DFT results

According to DFT-r2SCAN, monoclinic Ba₃Sr₅Sn₁₆ in #6 has a shear modulus (Hill average) of 12.67 GPa, a Young's modulus (Hill average) of 31.98 GPa, a highest zone-centre vibration of the computed cell of 193.9 cm⁻¹, an energy of mixing from BaSn2 and SrSn2 in the Pnma structure of 23.89 meV/atom, a Poisson's ratio (Hill average) of 0.262 and a longitudinal speed of sound in a polycrystal of 2.695 km/s.
At the PET-MAD-S 1.6 (machine-learned potential) level, monoclinic Zr₃InC in #12 shows a shear modulus (Hill average) of 54.97 GPa, a Young's modulus (Hill average) of 140.6 GPa, a Poisson's ratio (Hill average) of 0.279, a longitudinal speed of sound in a polycrystal of 5.101 km/s, a transverse speed of sound in a polycrystal of 2.825 km/s and an elastic Debye temperature of 349.3 K.
At the PET-OMAD-S+D3(BJ) (machine-learned potential) level, monoclinic LiGaSTe in #9 shows a shear modulus (Hill average) of 16.67 GPa, a Young's modulus (Hill average) of 43.94 GPa, a highest zone-centre vibration of the computed cell of 431.5 cm⁻¹, a Poisson's ratio (Hill average) of 0.318, a longitudinal speed of sound in a polycrystal of 3.826 km/s and a transverse speed of sound in a polycrystal of 1.976 km/s.
At the DFT-PBEsol level, Cd3Hg2SeTe4 in R3m shows a shear modulus (Hill average) of 13.93 GPa, a Young's modulus (Hill average) of 37.71 GPa, an elastic constant C11 of 66.11 GPa, an elastic constant C12 of 34.10 GPa, an elastic constant C13 of 29.29 GPa and an elastic constant C33 of 69.14 GPa.
According to PET-OMat-S+D3(BJ) (machine-learned potential), ZrGeS3Se in Cmc21 has a shear modulus (Hill average) of 22.48 GPa, a Young's modulus (Hill average) of 54.91 GPa and a Poisson's ratio (Hill average) of 0.221.
According to PET-MAD-S 1.6 (machine-learned potential), tetragonal TiAl₄ in #87 has a shear modulus (Hill average) of 45.60 GPa, a Young's modulus (Hill average) of 116.2 GPa, an elastic constant C11 of 120.3 GPa, an elastic constant C12 of 59.60 GPa, an elastic constant C13 of 73.49 GPa and an elastic constant C33 of 115.9 GPa.
At the DFT-PBEsol level, YbBi2O4I in P4/mmm shows a shear modulus (Hill average) of 30.84 GPa, a Young's modulus (Hill average) of 78.34 GPa, an elastic constant C11 of 136.1 GPa, an elastic constant C12 of 78.76 GPa, an elastic constant C13 of 25.64 GPa and an elastic constant C33 of 56.72 GPa.
At the MACE-MPA-0 (machine-learned potential) level, orthorhombic TaV₂Cr₄Mo in #47 shows a shear modulus (Hill average) of 80.47 GPa, a Young's modulus (Hill average) of 217.3 GPa, a Poisson's ratio (Hill average) of 0.350, a longitudinal speed of sound in a polycrystal of 6.207 km/s, a transverse speed of sound in a polycrystal of 2.982 km/s and an elastic Debye temperature of 419.6 K.